CuC2O2N2H10Cl2 (space group P-1) by r2SCAN+rVV10 -> average electron effective mass 25.00 m_e
BaTe (barium monotelluride) (space group P6_3/mmc), Sm replacing Ba, at the defect's most favorable μ limit by r2SCAN+rVV10 with HSE06 band edges (remark: further charges may be stable) -> formation energy E_f of the defect with charge +1 for a Fermi level at the top of the valence band -0.99 eV, formation energy E_f of the defect with charge -1 for a Fermi level at the top of the valence band 2.78 eV
Sr2CaSe3 (space group P-3m1) by LDA -> softest optical mode frequency at q = 0 (negative if unstable) 84.01 cm^-1
glassy germanium-arsenic-tellurium (24 at.% Ge, 25 at.% As and 51 at.% Te) by r²SCAN (remark: a learned potential made the glass) -> static relative permittivity 22.867